Computed values

Compound & Symmetry & Method & Calculated optical bandgap at the G0W0/BSE level [eV] & Lowest direct excitonic transition energy from G₀W₀ and the Bethe–Salpeter equation [eV] & Calculated excitonic binding energy entering the optical bandgap [eV] \\
\hline
TiSi$_{2}$O$_{6}$ & C2, No. 5 & G0W0 with the Bethe-Salpeter equation (from r2SCAN) & 5.32 & 5.40 & 2.39 \\